CuLiO6P2 (C2/c) by HSE06 -> unit-cell volume (Z = 4) 501.2 Å³, volume per atom 12.53 Å³
alpha-CsPbI3 (Pm-3m) by PET-OMat-S (machine-learned potential) -> conventional cell volume 261.5 Å³, number of atoms in the cell 5, volume per atom 52.30 Å³
La3YSc4O12 (lanthanum yttrium scandium oxide) (Pm) by HSE06 -> unit-cell volume (Z = 1) 260.0 Å³, volume per atom 13.00 Å³
cubic europium difluoride by HSE06 -> cell volume 201.1 Å³, number of atoms in the cell 12
intermetallic Y3PtZn2 (P-3m1) by r²SCAN -> unit-cell volume (6 atoms) 131.7 Å³, volume per atom 21.95 Å³
GeLi2Se4Si (Pmn2_1) by r²SCAN -> volume of the conventional unit cell 381.1 Å³, number of atoms in the cell 16, volume per atom 23.82 Å³
Ga2Te (I41/amd) by r2SCAN+rVV10 -> cell volume V 334.1 Å³, number of atoms in the cell 12
intermetallic Y3Cu2Al7 (R-3m) by r²SCAN -> cell volume (hexagonal axes) 658.1 Å³, number of atoms in the cell 36
intermetallic Lu5Sn3 (P6_3/mcm) by HSEsol -> unit-cell volume 412.0 Å³, number of atoms in the cell 16
intermetallic ZrTiBi (I4/mmm) by r²SCAN -> unit cell volume 261.2 Å³, number of atoms in the cell 12
ZnTe (zinc telluride) (C222) by Stillinger-Weber (force field) (remark: doubtful: it relaxed to a cell whose proportions differ from the given one's by over 8%) -> volume of the unit cell 321.6 Å³, number of formula units Z 6
Zr2InN (zirconium indium nitride) (R-3m) by r²SCAN (remark: doubtful) -> unit cell volume (hexagonal axes, Z = 3) 209.9 Å³
Br4INaSn2 (C2/m) by r2SCAN+rVV10 -> unit cell volume 484.6 Å³, number of atoms in the cell 16
RbPd3O6 (rubidium palladium oxide) (C2/m) by r²SCAN -> volume of the conventional unit cell 331.4 Å³, number of atoms in the cell 20
AgAuSe4SiZn (I-4) by HISS+SOC -> unit cell volume 380.8 Å³, number of atoms in the cell 16
Cr3Al (Fm-3m) by SevenNet-l3i5 (machine-learned potential) -> unit-cell volume (16 atoms) 205.5 Å³
SiP (silicon phosphide) (P-3m1) by rev-vdW-DF2 -> cell volume 82.18 Å³, number of atoms in the cell 4
PdPtS2 (palladium platinum sulfide) (R-3) by HSE06 -> unit cell volume (hexagonal axes, Z = 9) 814.3 Å³, volume per atom 22.62 Å³
intermetallic Pd3Cu2In (Cmmm) by r²SCAN -> cell volume V 349.1 Å³, number of atoms in the cell 24
Cs2AgYF6 (cesium silver yttrium fluoride) (Fm-3m) by revTPSS -> unit cell volume 797.4 Å³, number of formula units Z 4
Mg4TaNbN6 (C2) by optB88-vdW -> volume of the conventional unit cell 256.3 Å³, number of formula units Z 2, volume per atom 10.68 Å³
Au4CdHgBr8 (gold cadmium mercury bromide) (Amm2) by optB88-vdW (remark: doubtful: it relaxed to a cell whose proportions differ from the given one's by over 8%) -> unit cell volume (28 atoms) 832.9 Å³, volume per atom 29.75 Å³
ScBr3 (scandium tribromide) (P6_3/mmc) by HSE06+D3 -> unit cell volume (Z = 2) 266.0 Å³, volume per atom 33.25 Å³
Cu2HgS2SiTe2 (Fmm2) by SG4 -> cell volume V (Z = 4) 730.8 Å³
CaLaS2 (calcium lanthanum sulfide) (P4/mmm) by SevenNet-l3i5 (machine-learned potential) -> unit cell volume (Z = 1) 98.66 Å³, volume per atom 24.66 Å³
Ir2O6Te (P4_2/mnm) by r²SCAN -> conventional cell volume (18 atoms) 206.6 Å³, volume per atom 11.48 Å³
AsGe4Te3Ti4 (P4mm) by r²SCAN -> unit cell volume (Z = 1) 224.5 Å³
AsCl2Cs5Se4 (Amm2) by r2SCAN+rVV10 -> cell volume 988.8 Å³, number of formula units Z 2
MgHgSe2 (magnesium mercury selenide) (C2/m) by r2SCAN+rVV10 -> cell volume V 194.3 Å³, number of formula units Z 2
intermetallic Au4Al3 (Im-3m) by r²SCAN -> volume of the unit cell 241.1 Å³, number of formula units Z 2
MgHfNb2N4 (magnesium hafnium niobium nitride) (P-3m1) by r²SCAN -> cell volume 86.08 Å³, number of atoms in the cell 8
SiO2 (silicon dioxide) (I2_13) by r²SCAN -> unit-cell volume (36 atoms) 669.6 Å³